First-principles data

Task: estimate the r²SCAN result for AlInAg2 (space group C2/m).
Answer: mean Bader basin volume V_Bader of Ag 20.4 Å³, mean Bader basin volume V_Bader of In 20.5 Å³ and mean Bader basin volume V_Bader of Al 13.4 Å³

Task: estimate the r²SCAN result for HgNa3F7 (space group Cm).
Answer: mercury site moment 0.52 Bohr magnetons

Task: estimate the HSE result for AlCu2S3 (space group Cc).
Answer: crystallographic density Dx 3.73 g/cc and energy relative to the most stable decomposition products 60 meV/atom

Task: estimate the GGA-PBEsol result for wurtzite BeO (space group P63mc) (+2% uniaxial strain along [1-100]) (remark: without LO-TO splitting).
Answer: ω_max(Γ) 862 cm^-1
Experiment gives unstrained BeO (bromellite, P63mc) a highest zone-centre phonon of 1097 cm⁻¹ (Raman).

Q: What does HSE give for ZnTe (space group P6422)?
A: The softest optical mode frequency at q = 0 (negative if unstable) is 50.96 cm^-1.

Task: estimate the r²SCAN result for Sr2Pd5Zn5 (space group Pmmm).
Answer: interband contribution to ε2 at 3 eV 6.9 and interband contribution to ε2 at 5 eV 4.1

Task: estimate the MS1 result for Sc6O (space group P-31m) (-2.4% biaxial strain in the (0001) plane).
Answer: average volume per atom 20.6 Å^3/atom

Q: What does r2SCAN+rVV10 give for C17H23Cl2N3O2Zn (space group P1)?
A: The average partial charge on nitrogen by Bader partitioning is -1.28 e, the average partial charge on hydrogen by Bader partitioning is 0.04 e, the average partial charge on zinc by Bader partitioning is 1.23 e, the average partial charge on carbon by Bader partitioning is 0.31 e, the average partial charge on oxygen by Bader partitioning is -1.12 e and the average partial charge on chlorine by Bader partitioning is -0.69 e.

Q: What does r2SCAN with HSE06 band edges give for a vacant Ti site in TiCu2Te3 (space group C2/m) (in the growth that favours it most)?
A: The E_form at the VBM (q = 0) is 1.22 eV, the E_form at the VBM (q = -1) is 1.23 eV, the E_form at the VBM (q = -2) is 1.28 eV, the E_form at the VBM (q = -3) is 1.87 eV and the E_form at the VBM (q = -4) is 2.91 eV.

Task: estimate the r²SCAN result for Mg3As2O8 (space group I-4).
Answer: mean Bader basin volume V_Bader of Mg 4.7 Å³, mean Bader basin volume V_Bader of As 7.4 Å³ and mean Bader basin volume V_Bader of O 14.5 Å³

Task: estimate the GGA-PBEsol result for Al3Pt4Ti (space group I4/mmm) (on the lattice of TiRu4Al3).
Answer: softest optical mode frequency at q = 0 (negative if unstable) 49.01 cm^-1

Q: What does r2SCAN+rVV10 shifted to the HSE06 gap give for AgErTe2 (space group P-421m) (remark: 4f levels left out)?
A: The calculated onset–gap separation (E_onset − E_gap) is 0.54 eV, the photon energy hν at the 10 per micron onset of direct absorption is 2.57 eV, the α_dir(589 nm) is 2.6 per μm and the ideal solar conversion efficiency of a 0.5 micron thick PV cell without phonon-assisted absorption is 18.8 %.

Q: What does PET-OMat-S (machine-learned potential) give for Zr2AuAl3 (space group R-3m)?
A: The softest optical mode frequency at q = 0 (negative if unstable) is 93.25 cm^-1.

Task: estimate the r2SCAN+rVV10 result for InNdBa3S6 (space group R-3c).
Answer: electron effective mass m* 0.60 m₀

Task: estimate the r²SCAN result for Y4AlN3 (space group P63/mmc).
Answer: formation enthalpy -1.51 eV per atom

Task: estimate the r2SCAN+SOC result for Li2TlAsI6 (space group R-3).
Answer: formation enthalpy -0.88 eV per atom

Task: estimate the r²SCAN result for CoIr(10-10) (space group P-3m1) (4.6 Å film) (remark: doubtful).
Answer: workfunction 5.15 eV

Q: What does r2SCAN+rVV10 give for Si2N2O(110)/Ca2Sn(100)?
A: The work of separation per unit area is 2.56 J m⁻², the shortest nearest-neighbour distance across the interface is 2.41 Å and the interfacial dipole shift is 1.27 eV.

Q: What does r2SCAN+rVV10 give for P4/mmm PdHg(101) on P42/mnm RuO2(110)?
A: The work of separation per unit area is 1.29 J m⁻², the shortest nearest-neighbour distance across the interface is 2.08 Å and the work function of PdHg minus that of RuO2 is -0.75 eV.

Task: estimate the HSE result for In2MnS2Se2 (space group C2) (spins 120° spiral).
Answer: largest local spin magnetic moment μ_spin 4.422 Bohr magnetons and energy relative to the ferromagnetically initialized state -2.963 meV per Mn atom

Q: What does r²SCAN give for SnAuBaGe2 (space group I4mm)?
A: The interband contribution to ε2 at 0.5 eV is 51, the interband contribution to ε2 at 0.75 eV is 37, the interband contribution to ε2 at 1 eV is 26, the interband contribution to ε2 at 1.25 eV is 26, the interband contribution to ε2 at 1.5 eV is 22 and the interband contribution to ε2 at 2 eV is 16.

Q: What does G0W0@r2SCAN give for Pd3BiTe2 (space group P63/mmc) (start: r²SCAN)?
A: The G0W0 electron lifetime at 2 eV is 7.1 fs, the G₀W₀ IMFP for 2 eV electrons is 4.4 nm, the G0W0 hole lifetime at 2 eV is 6.9 fs, the hot-hole inelastic mean free path λh at 2 eV from one-shot GW is 2.1 nm and the G₀W₀ IMFP for 5 eV electrons is 2.0 nm.

Q: What does r2SCAN+rVV10 give for GaK3Se3 (space group P21/c)?
A: The average volume per atom is 30.3 Å^3/atom.

Task: estimate the r2SCAN+rVV10 with HSE06 band edges result for a Si substitutional on N in CuC3NH4I (space group P-1) (in equilibrium with the phases into which the crystal would decompose).
Answer: formation energy ΔEf with the Fermi level at the center of the bandgap 3.16 eV

Q: What does r2SCAN+rVV10 give for SmTl2P2S7 (space group C2/c)?
A: The b-axis electron effective mass is 0.66 m₀, the electron effective mass me* at 4° to [10−1] is 1.3 m₀ and the electron effective mass me* at 9° to [101] is 4.1 m₀.

Q: What does r2SCAN+rVV10 give for C24H20BrNO3 (space group P1)?
A: The average partial charge on carbon by Bader partitioning is 0.15 e, the average partial charge on hydrogen by Bader partitioning is 0.06 e, the average partial charge on oxygen by Bader partitioning is -1.20 e, the average partial charge on nitrogen by Bader partitioning is -1.23 e and the average partial charge on bromine by Bader partitioning is -0.09 e.

Q: What does r2SCAN+rVV10 shifted to the HSE06 gap give for C10H8MnN6O4S2 (space group P-1)?
A: The calculated onset–gap separation (E_onset − E_gap) is 0.07 eV, the photon energy hν at the 10 per micron onset of direct absorption is 2.13 eV and the ideal solar conversion efficiency of a 0.5 micron thick PV cell without phonon-assisted absorption is 20.0 %.

Q: What does r2SCAN+rVV10 and r2SCAN give for ZnIn2S4 (space group P63mc)?
A: The stiffness matrix element C11 is 110 GPa, the stiffness matrix element C12 is 48.3 GPa, the stiffness matrix element C13 is 28.5 GPa, the stiffness matrix element C33 is 63.9 GPa and the stiffness matrix element C44 is 12.4 GPa.

Q: What does r2SCAN+rVV10 give for C16H20O2 (space group P-1)?
A: The calculated minimum direct energy gap is 3.14 eV.

Task: estimate the r²SCAN result for Al5Ni2Sc (space group I4/mmm).
Answer: 3d-projected electron count per Sc site in the occupied bands 2.2, centroid of the occupied Sc 3d PDOS (EF = 0) -1.79 eV, 3d-projected electron count per Ni site in the occupied bands 8.9, centroid of the occupied Ni 3d PDOS (EF = 0) -2.40 eV, 3p-projected electron count per Al site in the occupied bands 2.3 and centroid of the occupied Al 3p PDOS (EF = 0) -3.80 eV

Task: estimate the r2SCAN+rVV10 result for GaRbAs (space group C2/m).
Answer: ΔE(VB1–VB2) 0.60 eV

Task: estimate the r²SCAN result for GaPt (space group Pnma).
Answer: unscreened free-carrier plasma energy ħω_p 6.59 eV, smallest principal value of unscreened ħω_p 4.25 eV, lowest-energy plasmon 14.66 eV, plasmonic figure of merit −ε′/ε″ at 633 nm 0.15, solar absorptivity of the opaque material 39 % and luminous transmittance of a 10 nm thick film 29 %